Rb2HgZnP2 [P-6m2] / r2SCAN+rVV10 / unit cell volume 166.1 Å³ / number of atoms in the cell 6 / volume per atom 27.68 Å³
La2MgTiO6 [#14] / r2SCAN / unit cell volume 244.2 Å³ / number of formula units Z 2
Sc2AlN3 [#164] / PBE / unit cell volume (6 atoms) 62.79 Å³
H8P2ClF [#216] / WC / unit cell volume 497.0 Å³ / number of formula units Z 4